Cu1 Rh1 Y2 (space group Fm-3m) | r²SCAN | volume: 20.3 Å³ per atom
C1 N4 Zr2 (space group P-3m1) | r2SCAN+rVV10 | shear modulus: 26 GPa | Young's modulus: 75 GPa
Au2 Nb3 Ta1 (space group Imma) | r²SCAN | formation energy: -0.14 eV per atom
C1 Co1 Hf1 Ru2 (space group P4/mmm) | r²SCAN | field gradient Vzz (Hf): -6.72 ×10²¹ V/m² | field gradient's asymmetry (Hf): 0.00 | quadrupole coupling size (Hf): 548 MHz | highest NQR line (Hf): 117 MHz | field gradient Vzz (Co): 2.04 ×10²¹ V/m² | field gradient's asymmetry (Co): 0.00
KNiAl2(PO4)3·2H2O (space group C2/c) | r2SCAN+U | site moments (Ni): 1.73 μB
thorium oxyselenide (space group P4/nmm) | r²SCAN | strongest infrared line: 279 cm-1 | strongest infrared line's intensity: 1267 km/mol | total infrared intensity: 2753 km/mol | highest polar longitudinal frequency: 560 cm-1
Mn1 S6 Ti2(0001) surface (space group P-3m1) | r²SCAN | surface energy: 0.05 J/m²
Cu1 Fe4 Ta5 (space group P4/mmm) | PBEsol | density: 14.10 g/cm³ | mean distance to the nearest neighbour: 2.624 Å | lattice constant a: 3.040 Å | lattice constant c: 15.18 Å | mean distance from the Ta site to its first shell of neighbours: 2.730 Å